formula	space group	functional	lowest optical phonon at Γ (negative if imaginary) by a learned potential [cm⁻¹]	highest phonon at Γ without the LO shift by a learned potential [cm⁻¹]	lowest phonon among the waves that double the cell (negative if imaginary) by a learned potential [cm⁻¹]	most imaginary phonon (negative, or 0 if there is none) by a learned potential [cm⁻¹]	top of the phonon spectrum by a learned potential [cm⁻¹]	mean phonon frequency by a learned potential [cm⁻¹]
Ca1 Mg1 O5 Rh2	No. 10	PET-MAD, harmonic, on a structure that the potential relaxed and DFT didn't	78	611	48	0	647	377
La4 Ni2 O12 Ti1 Zr1	No. 11	a learned potential, harmonic, on a structure that the potential relaxed and DFT didn't	76	776	40	0	777	317